Computed values

Q: What does r2SCAN+rVV10 with HSE06 band edges give for Fd-3m NdPt2(110) on I4/mmm Ca4As2O(001) (remark: this method failed a lab check: a barrier's change between two metals on one substrate; 4f levels left out)?
A: The electron barrier is 0.69 eV and the hole barrier is 1.17 eV.

Q: What does r2SCAN+rVV10 with HSE06 band edges give for NaCl(100) (Fm-3m)/MgO2H2(0001) (P-3m1)?
A: The valence offset (film less substrate) is -1.49 eV and the conduction offset (film less substrate) is -1.35 eV.

Task: estimate the r2SCAN+rVV10 result for C6H11AlCl2O in P-1.
Answer: nearest neighbours (H–C) 1.09 Å, nearest neighbours (C–O) 1.47 Å, nearest neighbours (Al–O) 1.81 Å and nearest neighbours (Al–Cl) 2.10 Å

Task: estimate the HSE06 + SOC result for conduction electrons in ZnBe2Se3 in Cc.
Answer: highest power factor over relaxation time (with a coefficient of at least 100 microvolt per K, 300 K) 7.6 ×10¹⁰ W/(m K² s)